Formula, Symmetry, System, Theory, Calculated band gap [eV], expt.
LiScGe2O6 pyroxene, -, -, HSE, 5.72, -
K4Be3O5, "C2/c, no. 15", -, r²SCAN, 3.92, -
CsGaRhRuO6, C2221, -, HSE, 1.77, -
alpha-Ga4GeO8, "C2/m, no. 12", "+3% uniaxial strain along [010], other dimensions held", GGA-PBEsol, 1.93, -
PbMoO3, "Fd-3m, no. 227", -, r2SCAN+U, 0.00, -
Hg2InAlI4, "P1, no. 1", +2.25% biaxial strain in the (001) plane, r²SCAN, 2.12, -
Cs2Na2OIBr, "I4mm, no. 107", -, evGW0@PBEsol, 3.20, -
MnAlSn, "Pnma, no. 62", -0.8% biaxial strain in the (001) plane, optB88-vdW, 0.42, -
C40 VSi2, "P6222, no. 180", -2% uniaxial strain along [0001], PBEsol+DMFT, 0.00, "unstrained VSi2 (P6222): band gap 0 eV (a metal, no gap)"
Cd6SeTe5, "P3m1, no. 156", -, HSE, 1.27, -
Bi2MgTe4, "R-3m, no. 166", -, HSE06+D3, 0.91, -
Sn2TiTe2Se4, "C2/m, no. 12", "-3% biaxial strain in the (001) plane, other dimensions held", HSE, 0.00, -